First-principles data

Task: estimate the PET-OMat-S (machine-learned potential) result for HfZrTi2Si4 in Pm.
Answer: conventional cell volume 129.7 Å³ and number of formula units Z 1